Co2PtTe6 (P-31m)
functional: r2SCAN+rVV10
cell volume V (Z = 1): 210.0 Å³

Zn3Pt3Si2 (Pmmm, orthorhombic)
functional: DFT (PBEsol)
cell volume V (8 atoms): 111.7 Å³
volume per atom: 13.96 Å³

Ti3Mo2Al (P4/mmm, tetragonal)
functional: OFR2
unit cell volume: 94.73 Å³
number of formula units Z: 1
volume per atom: 15.79 Å³

YNiPb2 (Cmcm)
functional: r2SCAN meta-GGA
cell volume V: 367.5 Å³
number of atoms in the cell: 16